Task: estimate the r²SCAN+rVV10 with HSE06 band edges result for N substituting for O in C₁₄H₆K₂O₁₈Tb₂ (P-1, No. 2) (Wyckoff position 2i (0.48, 0.93, 0.21), chemical potentials set by the decomposition products) (remark: further charges may be stable).
Answer: charge-state +1 formation energy (EF at the VB maximum) -0.06 eV

Task: estimate the r2SCAN result for Mg2Pd6Ag (P42/mnm).
Answer: imaginary part of the interband dielectric function at 3 eV 10 and imaginary part of the interband dielectric function at 5 eV 5.0

Task: estimate the r2SCAN result for BeGeAs₂ (I-42d, No. 122).
Answer: refractive index for light polarized perpendicular to the c axis 3.348 and index of refraction for c-polarized light 3.327

Q: What does HSEsol give for Bi4O3(BO3)2 (P21/c)?
A: The calculated smallest direct band-gap energy Eg,dir is 4.01 eV.
In the lab, it shows a band gap of 3.02 eV.

Q: What does r²SCAN with HSE06 band edges give for interstitial O in xenotime YPO4 (I41/amd) (in the growth that favours it most)?
A: The charge-state +1 formation energy (EF at the VB maximum) is 2.48 eV, the charge-state 0 formation energy (EF at the VB maximum) is 3.55 eV, the charge-state -1 formation energy (EF at the VB maximum) is 7.29 eV and the charge-state -2 formation energy (EF at the VB maximum) is 12.01 eV.

Q: What does r²SCAN + spin-orbit coupling give for SnAuLa₃Se₇ (P6₃, No. 173)?
A: The magnitude of the valence-band spin splitting is 94 meV, the linear-in-k valence-band spin-splitting parameter is 0.31 eV Å and the conduction band spin-splitting energy is 5 meV.

Task: estimate the r²SCAN, with independent particles result for TaIr6InB (F-43m).
Answer: k (film, λ = 193 nm) 2.08, thin-film refractive index (n) at λ = 193 nm 1.90 and absorber thickness for OD = 3 at λ = 193 nm 51 nm

Task: estimate the PBEsol result for ordered Ge₀.₁₂₅Si₀.₈₇₅ (Cm, No. 8) (with the lattice vectors of SnSi₇).
Answer: lowest Γ-point phonon frequency excluding acoustic modes (imaginary reported as negative) 98.22 cm⁻¹

Task: estimate the r2SCAN result for Rh₂RuLa₈ (C2/m, No. 12).
Answer: ⟨q_Bader⟩(La) 0.75 e, ⟨q_Bader⟩(Ru) -2.01 e and ⟨q_Bader⟩(Rh) -1.99 e

Task: estimate the r²SCAN shifted to the HSE06 gap result for Ag2CrTi2S6 (C2/m).
Answer: n(0) 3.10, electronic dielectric constant 9.61, refractive index at 589 nm 3.65, birefringence in the long-wavelength limit 0.355, birefringence value (Δn) at λ = 589 nm 0.718 and photon energy hν at the 1 per micron onset of direct absorption 1.66 eV

Task: estimate the r2SCAN result for LaRh6SiAs3 (P-6m2).
Answer: La 5d partial density of states at the Fermi level per eV per La atom 0.30, La 4f partial density of states at the Fermi level per eV per La atom 0.054, Rh 4d partial density of states at the Fermi level per eV per Rh atom 0.60, Si 3p partial density of states at the Fermi level per eV per Si atom 0.17, As 4s partial density of states at the Fermi level per eV per As atom 0.035 and As 4p partial density of states at the Fermi level per eV per As atom 0.27

Q: What does SCAN+rVV10 give for Cr₂MnMo₃V₆ (Cmmm, No. 65) (+2.4% [010] uniaxial strain, lateral dimensions fixed)?
A: The D(E) averaged from about 0.4 eV below to about 0.4 eV above EF is 0.784 states/eV per atom.